(10-11) Mg<sub>2</sub>SeS surface (R-3m, No. 166), top layer a half layer of S, then Mg, from the bulk band edges by r2SCAN => surface electron affinity χ 3.41 eV
(103) MgZnTiGeN<sub>4</sub> surface (I-4, No. 82) by r2SCAN (remark: may be polar) => surface energy γ 2.32 J m⁻²
Si(SO<sub>4</sub>)<sub>2</sub> (C2/m, No. 12), 300 K by r2SCAN+rVV10 => grain-interior phonon thermal conductivity parallel to a at 100 nm grain size 1.2 W m-1 K-1, lattice thermal conductivity κ<sub>L</sub> of an individual 100 nm crystallite along the b axis 0.65 W m-1 K-1, κ<sub>L</sub> along c in a single 100 nm grain 15 W m-1 K-1
Ba<sub>4</sub>Ta<sub>3</sub>VO<sub>12</sub> (Im-3m, No. 229) by r2SCAN+U => rigidity modulus 99.6 GPa, modulus of elasticity 248 GPa, Poisson coefficient 0.25, density 8.10 g/cm3, bulk modulus −V(∂P/∂V) 163 GPa, universal anisotropy index A^U 0.04
NiAu<sub>2</sub>F<sub>8</sub> (P2<sub>1</sub>/c, No. 14) by r2SCAN+U (remark: without LO-TO splitting) => ω<sub>max</sub>(Γ) 647 1/cm
K<sub>5</sub>HCl<sub>4</sub> (Immm, No. 71) by r2SCAN+rVV10 shifted to the HSE06 gap => RI at 589 nm (along a) 1.57, b-axis refractive index at 589 nm 1.58, index of refraction for c-polarized light (589 nm) 1.57
La<sub>4</sub>BiSb<sub>2</sub>Te (P2/m, No. 10) by r2SCAN+rVV10 => orbital-resolved DOS at E<sub>F</sub> for La 5d (eV⁻¹ per La atom) 0.43, orbital-resolved DOS at E<sub>F</sub> for La 4f (eV⁻¹ per La atom) 0.067, orbital-resolved DOS at E<sub>F</sub> for Bi 6s (eV⁻¹ per Bi atom) 0.001, orbital-resolved DOS at E<sub>F</sub> for Bi 6p (eV⁻¹ per Bi atom) 0.079, orbital-resolved DOS at E<sub>F</sub> for Sb 5s (eV⁻¹ per Sb atom) 0.001, orbital-resolved DOS at E<sub>F</sub> for Sb 5p (eV⁻¹ per Sb atom) 0.063
Na<sub>3</sub>VH<sub>6</sub> (R-3, No. 148) by PBEsol => lowest q = 0 optical phonon frequency ν<sub>opt</sub> (minus sign if imaginary) -68.61 1/cm
MgCrO3 (P-1) by r2SCAN+SOC => magnetization due to electron spin 0.48 T
LuZrBe<sub>2</sub>Si<sub>2</sub> (P-3m1, No. 164) by r2SCAN => E<sub>f</sub> -0.72 eV per atom
Pd<sub>7</sub>Ge<sub>2</sub>Bi (I4/mmm, No. 139) by r2SCAN => unscreened Drude plasma energy 4.74 eV, smallest principal Drude plasma energy ħω_p 4.28 eV, position of the lowest plasmon resonance 13.27 eV, plasmonic quality factor −ε<sub>1</sub>/ε<sub>2</sub> at 633 nm 0.25, solar energy absorption of an opaque layer 38 %, daylight transmission at 10 nm thickness 24 %
SiTeS (P2<sub>1</sub>/c, No. 14), 600 K by r2SCAN+rVV10 => median phonon mean free path for heat conduction 10 nm, thermal-conductivity-weighted median phonon group velocity 1.7 km s⁻¹, median phonon lifetime (heat-carrying modes) 6.0 ps
SnGe3Te4 (Pmn21), electrons by r2SCAN+SOC (remark: The undoped crystal's own electrons and holes change the coefficient by 10 μV/K or more up to 10¹⁸ per cm³ at 600 K and up to 10¹⁹ at 900 K, and the second set's often at heavier doping and lower temperature too. Those values, of which some even have their sign reversed, hang on the gap, and on giving electrons and holes the same relaxation time. r2SCAN usually makes a gap too narrow. HSE06 gives these bands a gap of 0.64 eV) => S at carrier concentration 1e+18 cm⁻³ and T = 900 K 98 μV K⁻¹, S at carrier concentration 1e+19 cm⁻³ and T = 900 K -161 μV K⁻¹, S at carrier concentration 1e+20 cm⁻³ and T = 900 K -339 μV K⁻¹, S at carrier concentration 1e+21 cm⁻³ and T = 900 K -178 μV K⁻¹
Cd2SeS (P3m1) by HSE06+SOC => intrinsic Seebeck coefficient at 900 K with DOS scattering -913 μV K⁻¹
RbSiH<sub>3</sub> (P2<sub>1</sub>/m, No. 11) by r2SCAN => elastic stiffness constant C<sub>11</sub> 22.4 GPa, elastic stiffness constant C<sub>12</sub> 11.2 GPa, elastic stiffness constant C<sub>13</sub> 3.6 GPa, elastic stiffness constant C<sub>22</sub> 20.1 GPa, elastic stiffness constant C<sub>23</sub> 3.6 GPa, elastic stiffness constant C<sub>33</sub> 27.6 GPa
Ca<sub>4</sub>Pt<sub>3</sub>Cu (Pmm2, No. 25) by r2SCAN => DOS at E<sub>F</sub> with SOC 0.28 per eV per atom, binding energy per atom relative to free atoms (SOC included) 4.21 eV per atom
Cu<sub>2</sub>ZnSiTeS<sub>3</sub> (Cm, No. 8) by r2SCAN => mean on-site interatomic force constant (IFC) for Cu 65 N/m, mean on-site interatomic force constant (IFC) for Zn 90 N/m, mean on-site interatomic force constant (IFC) for Si 242 N/m, mean on-site interatomic force constant (IFC) for Te 160 N/m, mean on-site interatomic force constant (IFC) for S 158 N/m
Na<sub>3</sub>Ho<sub>2</sub>ErS<sub>6</sub> (C2/m, No. 12) by r2SCAN => mean Na Bader volume 9.3 Å³, mean Ho Bader volume 15.1 Å³, mean Er Bader volume 14.7 Å³, mean S Bader volume 32.4 Å³
LaZn2GaGe (P4/nmm) by r2SCAN => ⟨ε<sub>2</sub>^inter⟩ (800–2500 nm) 37
MgHgSi2P4 (I-4), Co on Mg's site by r2SCAN with HSE06 band edges => E<sub>ZPL</sub> (hole capture, initial charge -1) 1.50 eV, E<sub>rel</sub> (h⁺ capture at q = -1) 0.22 eV, ⟨ħω⟩ (h⁺ capture, initial q = -1) 31 meV, lower bound on the Huang–Rhys factor S for hole capture in charge state -1 7.2, classical activation energy for non-radiative capture of a hole by the defect with charge -1 1.86 eV, peak photon energy emitted if hole capture by the -1 charge state is radiative 1.28 eV
Ba<sub>3</sub>(CO<sub>3</sub>)Cl<sub>4</sub> (Pnma, No. 62) by r2SCAN => elastic stiffness constant C<sub>44</sub> 15.5 GPa, elastic stiffness constant C<sub>55</sub> 13.1 GPa, elastic stiffness constant C<sub>66</sub> 21.9 GPa
K<sub>2</sub>TlBr<sub>3</sub> (Immm, No. 71) by r2SCAN+rVV10 => upper limit of the phonon spectrum 161 1/cm, frequency of the highest longitudinal optical (LO) mode at the Γ point 161 1/cm, average phonon frequency ⟨ω⟩ 82 1/cm, Debye temperature from the first moment of the phonon density of states 158 K, largest gap in the phonon spectrum 12 1/cm, zero-point energy 15.3 meV per atom
TiSnF<sub>6</sub> (C2/m, No. 12) by r2SCAN => splitting of the top two valence bands 2.71 eV
TiRh<sub>2</sub>P<sub>12</sub> (C2/c, No. 15) by r2SCAN => density of states at the Fermi level 0.15 per eV per atom